monoclinic manganese niobium selenide MnNbSe₄ (P2/m, #10) was studied in r²SCAN+rVV10, where its average volume of manganese atoms by Bader partitioning equals 10.6 Å3, its average volume of niobium atoms by Bader partitioning equals 13.2 Å3 and its average volume of selenium atoms by Bader partitioning equals 27.6 Å3.

tetragonal intermetallic SrZn₂Sn₂ (I4/mmm, #139) was studied in r²SCAN, where its average volume of strontium atoms by Bader partitioning equals 20.6 Å3, its average volume of zinc atoms by Bader partitioning equals 20.7 Å3 and its average volume of tin atoms by Bader partitioning equals 29.6 Å3.

monoclinic barium silver zinc fluoride BaAg₂ZnF₆ (P2₁/c, #14) was studied in r²SCAN, where its average volume of silver atoms by Bader partitioning equals 19.5 Å3, its average volume of barium atoms by Bader partitioning equals 24.1 Å3, its average volume of zinc atoms by Bader partitioning equals 8.5 Å3 and its average volume of fluorine atoms by Bader partitioning equals 13.8 Å3.

Within r²SCAN, monoclinic SrBe₆ON₄ (C2/c, #15) is found to have an average volume of strontium atoms by Bader partitioning of 16.3 Å3, an average volume of beryllium atoms by Bader partitioning of 1.4 Å3, an average volume of oxygen atoms by Bader partitioning of 14.1 Å3 and an average volume of nitrogen atoms by Bader partitioning of 15.2 Å3.

Within r²SCAN, Pd2Ag5 (C2/c) is found to have an average volume of palladium atoms by Bader partitioning of 17.0 Å3 and an average volume of silver atoms by Bader partitioning of 16.3 Å3.

Zr10GeSb6 (P-31m) was studied in r²SCAN, where its average volume of zirconium atoms by Bader partitioning equals 16.9 Å3, its average volume of germanium atoms by Bader partitioning equals 24.1 Å3 and its average volume of antimony atoms by Bader partitioning equals 29.6 Å3.

Within r²SCAN+U, FeZr2F11 (Ibam) is found to have an average volume of iron atoms by Bader partitioning of 7.8 Å3, an average volume of zirconium atoms by Bader partitioning of 9.8 Å3 and an average volume of fluorine atoms by Bader partitioning of 14.3 Å3.

rhombohedral magnesium manganese bromide MgMn₃Br₈ (R-3m, #166) was studied in r²SCAN+U+rVV10, where its average volume of magnesium atoms by Bader partitioning equals 5.9 Å3, its average volume of manganese atoms by Bader partitioning equals 12.1 Å3 and its average volume of bromine atoms by Bader partitioning equals 34.9 Å3.